{"formula": "Pt2Te3", "sg": "No. 12", "xc": "PET-OMat-S (machine-learned potential)", "conventional cell volume [Å³]": 504.8, "number of atoms in the cell": 20}
{"formula": "ordered V6Al0.5Ga0.5N", "sg": "No. 148", "xc": "r2SCAN", "unit cell volume (hexagonal axes, 48 atoms) [Å³]": 606.3}
{"formula": "InBO2", "sg": "P21", "xc": "r2SCAN+rVV10", "volume of the conventional unit cell [Å³]": 126.9, "number of atoms in the cell": 8}
{"formula": "CaI2", "sg": "No. 164", "xc": "r2SCAN+rVV10", "cell volume (Z = 1) [Å³]": 120.6}
{"formula": "Mn2FeNbO6", "sg": "No. 146", "xc": "PBEsol", "remark": "not the ground state", "cell volume V (hexagonal axes, 30 atoms) [Å³]": 310.6, "volume per atom [Å³]": 10.35}
{"formula": "Cd2ZnO3", "sg": "No. 187", "xc": "r2SCAN", "unit cell volume (Z = 2) [Å³]": 171.6}
{"formula": "HfTiO2", "sg": "P-6", "xc": "PBEsol", "unit-cell volume (12 atoms) [Å³]": 134.9, "volume per atom [Å³]": 11.24}
{"formula": "Y2Mg2Pd3", "sg": "No. 12", "xc": "r2SCAN", "cell volume V (Z = 2) [Å³]": 292.3}
{"formula": "Y3GeO5(OH)3", "sg": "P21/m", "xc": "r2SCAN", "volume of the conventional unit cell [Å³]": 319.8, "number of formula units Z": 2}
{"formula": "In2AlSb2As", "sg": "No. 119", "xc": "PBEsol", "unit cell volume [Å³]": 367.7, "number of atoms in the cell": 12}
{"formula": "Zr2S", "sg": "No. 129", "xc": "r2SCAN+rVV10", "unit cell volume (Z = 2) [Å³]": 118.3}
{"formula": "NbMnIrAl", "sg": "No. 216", "xc": "LDA", "unit-cell volume (16 atoms) [Å³]": 220.0}
{"formula": "PbC2Si5", "sg": "No. 8", "xc": "HSE06", "volume of the conventional unit cell (Z = 2) [Å³]": 253.8}
{"formula": "Ti4Nb2CN", "sg": "P-3m1", "xc": "PET-OMat-S (machine-learned potential)", "volume of the unit cell (8 atoms) [Å³]": 114.3, "volume per atom [Å³]": 14.29}
{"formula": "ScF3", "sg": "No. 167", "xc": "r2SCAN", "remark": "doubtful", "volume of the conventional unit cell (hexagonal axes, 24 atoms) [Å³]": 392.6, "volume per atom [Å³]": 16.36}
{"formula": "ZnO", "sg": "No. 61", "xc": "PBEsol", "volume of the unit cell (16 atoms) [Å³]": 197.4}
{"formula": "Li3Ba2MgSb4", "sg": "No. 115", "xc": "r2SCAN", "conventional cell volume [Å³]": 270.8, "number of formula units Z": 1, "volume per atom [Å³]": 27.08}
{"formula": "LiSbO2", "sg": "C2/c", "xc": "PBEsol", "unit cell volume (16 atoms) [Å³]": 244.8}
{"formula": "Ga2AlN2P", "sg": "Imm2", "xc": "r2SCAN", "cell volume V (12 atoms) [Å³]": 164.9, "volume per atom [Å³]": 13.75}
{"formula": "NaI", "sg": "Fm-3m", "xc": "MS2", "unit-cell volume [Å³]": 267.9, "number of formula units Z": 4}
{"formula": "InOBr", "sg": "No. 59", "xc": "vdW-DF-cx", "volume of the conventional unit cell [Å³]": 132.5, "number of atoms in the cell": 6, "volume per atom [Å³]": 22.08}
{"formula": "TbRu2Ge2", "sg": "No. 139", "xc": "r2SCAN", "cell volume [Å³]": 176.4, "number of atoms in the cell": 10}
{"formula": "Hf3N", "sg": "R-3c", "xc": "vdW-DF3-opt2", "unit cell volume (hexagonal axes) [Å³]": 408.4, "number of formula units Z": 6}
{"formula": "LiSbTe2", "sg": "No. 166", "xc": "r2SCAN+rVV10", "volume of the unit cell (hexagonal axes, 12 atoms) [Å³]": 337.0}
{"formula": "Ga6PN5", "sg": "Cm", "xc": "r2SCAN", "conventional cell volume [Å³]": 315.0, "number of formula units Z": 2}
{"formula": "ordered Hf0.75Zr0.25N", "sg": "No. 221", "xc": "r2SCAN", "cell volume V (8 atoms) [Å³]": 93.00}
{"formula": "CaSnP2", "sg": "No. 122", "xc": "r2SCAN", "unit cell volume (Z = 4) [Å³]": 431.2, "volume per atom [Å³]": 26.95}
{"formula": "Sr2MnCdO2Se2", "sg": "No. 8", "xc": "HSEsol", "unit-cell volume [Å³]": 346.1, "number of atoms in the cell": 16}
{"formula": "GeCSe4", "sg": "No. 5", "xc": "SevenNet-l3i5 (machine-learned potential)", "conventional cell volume [Å³]": 676.7, "number of atoms in the cell": 24}
{"formula": "Sr2Pt3AlGe4", "sg": "No. 115", "xc": "r2SCAN", "conventional cell volume [Å³]": 197.9, "number of atoms in the cell": 10}
{"formula": "TiWTaC3", "sg": "No. 156", "xc": "HSE06", "conventional cell volume (6 atoms) [Å³]": 62.31}
{"formula": "Al2O3", "sg": "No. 12", "xc": "r2SCAN", "unit cell volume (30 atoms) [Å³]": 271.1}